Calculated properties

AlBN2 in Pmc21, at 2 GPa by r2SCAN meta-GGA → longest Al–X distance (X = first-shell neighbor) 1.878 Å, (V − V0)/V0 -0.717 %
Al3Ni2 in Immm, +2% biaxial strain in the (100) plane by r2SCAN meta-GGA → longest Al–X distance (X = first-shell neighbor) 3.178 Å, ε⊥ (normal to the (100) plane) -1.707 %